Compound & Symmetry & Theory & Result \\
\hline
Sr$_3$O(CO$_4$) & I4/mcm & r²SCAN & hole mass (in the ab plane) 2.6 m_e; hole mass (along c) 0.59 m_e \\
ScPSe3S & P-1 & r2SCAN+rVV10 & hole mass (at 5° from b) 0.58 m_e; hole mass (at 6° from c) 2.1 m_e; hole mass (at 6° from the normal to the bc plane) 5.3 m_e \\
Cd(CH$_4$N$_2$S)$_2$(SCN)$_2$·2H$_2$O & P-1 & r2SCAN+rVV10 & hole mass (at 16° from [10−1]) 3.7 m_e; hole mass (at 16° from [1−10]) 7.5 m_e; hole mass (at 15° from [110]) 24 m_e \\
Rb$_2$TiMoN$_4$ & I-4 & r²SCAN & hole mass (in the ab plane) 0.77 m_e; hole mass (along c) 1.2 m_e \\
K$_6$AgF$_{12}$ & R-3 & r²SCAN & hole mass (in the ab plane) 26 m_e; hole mass (along c) 45 m_e \\
Tl$_3$NdSm$_2$S$_6$ & C2/m & r2SCAN+rVV10 & hole mass (normal to the ab plane) 0.22 m_e; hole mass (along b) 0.52 m_e; hole mass (along a) 0.52 m_e \\
Ba(SeH)I & C2/m & r2SCAN+rVV10 & hole mass (along b) 1.9 m_e; hole mass (at 3° from the normal to the ab plane) 8.0 m_e; hole mass (at 3° from a) 11 m_e \\
CsB5O6(OH)4·2H2O & C2/c & r2SCAN+rVV10 & hole mass (at 2° from c) 12 m_e; hole mass (along b) 17 m_e; hole mass (at 2° from the normal to the bc plane) 21 m_e \\